crystal  symmetry  case  theory  remark  result
cubic CsF3Mn  -  -  HSE06  -  calculated minimum direct band gap 6.14 eV
Al2Ni7Y3  R-3m, No. 166  -  r2SCAN  -  CIELAB lightness L* 80; CIE a* 5; CIE b* 7; metric chroma C*ab 9
F22O2SrZr6  P63mc, No. 186  missing oxygen atom, Wyckoff 2b, x = 1/3, y = 2/3, z = 0.35, at the chemical potential limit most favourable to the defect  r2SCAN with HSE06 band edges  further charges may be stable; The perfect crystal gains by a distortion that a defect or a carrier set off in another calculation, so it is probably unstable at 0 K, and these numbers are for the undistorted form  formation energy in the +2 charge state with the Fermi level at the valence band maximum -10.43 eV; formation energy in the +1 charge state with the Fermi level at the valence band maximum -4.68 eV; formation energy in the 0 charge state with the Fermi level at the valence band maximum 0.74 eV
Ir2Na2PtSe6  C2/m, No. 12  193Ir Mössbauer effect  r2SCAN  -  Ir isomer shift δ (vs. Ir metal) -0.84 mm/s
cubic double perovskite Ba2O6ScTa  -  -  r2SCAN  -  m*_DOS (electrons) 2.2 m_0; NC (300 K) 7.9e+19 cm⁻³; energy difference between the first and second conduction bands 0.00 eV; effective hole mass 2.1 m_0; m*_DOS,h 7.0 m_0; valence band effective density of states Nv at 300 K 4.6e+20 cm⁻³
Fm-3m Mg2Sn(111) on I4/mmm Pr2O2Te(101)  -  -  r2SCAN+rVV10 with HSE06 band edges  4f levels left out  valence band offset (Mg2Sn relative to Pr2O2Te) 1.92 eV; conduction band offset (Mg2Sn relative to Pr2O2Te) -0.29 eV
Zr2CBi  P63/mmc  -  r2SCAN  -  real permittivity ε′ at 633 nm -1.4; imaginary dielectric function ε2(633 nm) 16
Cl14HfNa  P1, No. 1  -  r2SCAN+rVV10  -  m*_DOS (electrons) 11 m_0; NC (300 K) 8.9e+20 cm⁻³; spacing of the two lowest conduction bands in the spin channel of the CBM 2.20 eV; separation between Ec↑ and Ec↓ 2.20 eV; effective hole mass 18 m_0; m*_DOS,h 9.8 m_0
CaLaSn  P4/nmm, No. 129  -  r2SCAN  -  5d-projected electron count per La site in the occupied bands 2.1; occupied La 5d band centre relative to EF -1.18 eV; 4f-projected electron count per La site in the occupied bands 0.1; occupied La 4f band centre relative to EF -0.95 eV; 5s-projected electron count per Sn site in the occupied bands 1.5; occupied Sn 5s band centre relative to EF -6.81 eV
C3Sc2V  Pbam, No. 55  -  r2SCAN  -  imaginary dielectric function ε2 (interband only) at 0.5 eV 38; imaginary dielectric function ε2 (interband only) at 0.75 eV 36; imaginary dielectric function ε2 (interband only) at 1 eV 25; imaginary dielectric function ε2 (interband only) at 1.25 eV 17; imaginary dielectric function ε2 (interband only) at 1.5 eV 13; imaginary dielectric function ε2 (interband only) at 2 eV 12
EuFeTeO6  P-31c  -  r2SCAN+U  -  shortest Te–O distance 1.93 Å; shortest Fe–O distance 2.02 Å; shortest Eu–O distance 2.37 Å
Zn8In  I4/mmm  -  r2SCAN  -  imaginary dielectric function ε2 (interband only) at 0.5 eV 76; imaginary dielectric function ε2 (interband only) at 0.75 eV 19; imaginary dielectric function ε2 (interband only) at 1 eV 7.9; imaginary dielectric function ε2 (interband only) at 1.25 eV 4.3; imaginary dielectric function ε2 (interband only) at 1.5 eV 2.7; imaginary dielectric function ε2 (interband only) at 2 eV 1.7